[a device simulation on DFT inputs] Dy3GaO6 in Cmc21, orthorhombic, wavelength: 213, thickness: 1200, diameter: 40, bias: 3, gap: HSE06, bands: semilocal, electron mobility: 50, hole mobility: 2 (remark: with an input set by hand): μe in the photodiode = 50.0 cm²/Vs, photodiode hole mobility μh = 2.0 cm²/Vs